Compound; Method; Remark; Result
P42/mnm MgF2(110)/R-3m NaRhO2(10-14) heterointerface; r2SCAN+rVV10 with HSE06 band edges; -; "valence offset (film less substrate) -4.87 eV; conduction offset (film less substrate) 1.51 eV"
R-3m LaCuO2(01-12)/P4/nmm LaCuOS(102) heterointerface; r2SCAN+rVV10 with HSE06 band edges; -; "valence offset (film less substrate) -1.27 eV; conduction offset (film less substrate) -0.306 eV"
P-1 HfZrO4(101) [baddeleyite (-101)]/C2/m HgCdO2(11-1) heterointerface; r2SCAN+rVV10 with HSE06 band edges; -; "valence offset (film less substrate) -0.44 eV; conduction offset (film less substrate) 3.08 eV"
F-43m GaAs(100) on P4/nmm AgLaOS(001); r2SCAN+rVV10 with HSE06 band edges; -; "valence offset (film less substrate) 0.894 eV; conduction offset (film less substrate) -0.194 eV"
I-42d AgAlS2(103)/I-42d AgInS2(103) heterointerface; r2SCAN+rVV10; not checked against measurements; "valence offset (film less substrate) -0.35 eV; conduction offset (film less substrate) 1.38 eV"
P63/mmc K3Bi(10-10)/Ibam SiSe2(110) heterointerface; r2SCAN+rVV10 with HSE06 band edges; -; valence offset (film less substrate) 2.39 eV
F-43m ErNiSb(110)/Cmcm BaPdS2(110) heterointerface; r2SCAN+rVV10 with HSE06 band edges; 4f levels left out; "valence offset (film less substrate) 1.07 eV; conduction offset (film less substrate) 0.27 eV"
R-3c Al2O3(01-12)/P3221 SiO2(10-11) heterointerface, lattice match 2; r2SCAN+rVV10 with HSE06 band edges; -; "valence offset (film less substrate) 0.903 eV; conduction offset (film less substrate) 1.24 eV"
F-43m ZnTe(110) on P42/mnm ZnF2(110); r2SCAN+rVV10 with HSE06 band edges; -; "valence offset (film less substrate) 4.57 eV; conduction offset (film less substrate) 0.45 eV"
R-3m BaNiF6(10-10)/P21/c TaON(100) heterointerface; r2SCAN+rVV10 with HSE06 band edges; -; "valence offset (film less substrate) -2.87 eV; conduction offset (film less substrate) -1.97 eV"
Pnma GeSe(001)/P-1 HfZrO4(001) [baddeleyite (001)] heterointerface; r2SCAN+rVV10 with HSE06 band edges; -; "valence offset (film less substrate) 3.42 eV; conduction offset (film less substrate) -0.62 eV"
Fm-3m LaN(100)/Fm-3m HfO2(110) heterointerface; r2SCAN+rVV10 with HSE06 band edges; -; "valence offset (film less substrate) 3.01 eV; conduction offset (film less substrate) -1.78 eV"